Calculated properties

| compound | symmetry | system | functional | result |
|---|---|---|---|---|
| 1T-hafnium disulfide | - | - | AMSET without the carriers' screening of phonons (r2SCAN's bands fitted to HSE06's, with spin-orbit coupling) | S (AMSET, n<sub>e</sub> = 10¹⁹ cm⁻³, T = 900 K) -556 μV/K; AMSET-calculated n-type mobility at 900 K along the axis with the second-highest mobility 9 cm²/(V s); Fröhlich scattering rate for electrons in the pristine material at 900 K 412.3 per ps; relative contribution of polar optical phonons to electron scattering in the pure crystal at 900 K 93 %; thermoelectric power factor (PF) anisotropy ratio, best/worst axis, with electron doping optimised for the best axis (AMSET, T = 900 K) 55.8; n-type PF_max at 900 K (AMSET, best axis) 41.5 μW/(cm K²) |
| triclinic KMo<sub>2</sub>O<sub>4</sub> | P-1, #2 | temperature: 900, bands: hse06, carriers: electrons, doping: 19 | AMSET without the carriers' screening of phonons (r2SCAN's bands fitted to HSE06's, with spin-orbit coupling) | S (AMSET, n<sub>e</sub> = 10¹⁹ cm⁻³, T = 900 K) -581 μV/K; (S²σ)_max (n-type, T = 900 K, AMSET) 2.8 μW/(cm K²); n-type PF_max at 900 K (AMSET, best axis) 7.7 μW/(cm K²); thermoelectric power factor (PF) anisotropy ratio, best/worst axis, with electron doping optimised for the best axis (AMSET, T = 900 K) 212.8; maximum figure of merit zT under electron doping at 900 K using an assumed lattice thermal conductivity 0.24 |